At the r2SCAN level, the (110) surface of lanthanum niobium oxide (La3NbO7) (#20) (terminated by O over O and 2 O, from the bulk band edges) shows an E_vac − E_VBM of 6.45 eV.
According to HSE06, the (210) surface of calcium hafnium oxide (Ca6HfO8) (#225) (terminated by HfO2 (out of Ca2HfO2) over O, from the bulk band edges) has an E_vac − E_VBM of 6.10 eV.